Calculated properties

Y2Ru in Pnma, (001) surface; r²SCAN (remark: on (001), C next to Ru and Y, H to Ru); barrier to splitting gaseous CH4 in r2SCAN: 0.588 eV; barrier to splitting adsorbed CH4 in r2SCAN: 0.74 eV; transition-state energy for splitting CH4 in r2SCAN: 0.59 eV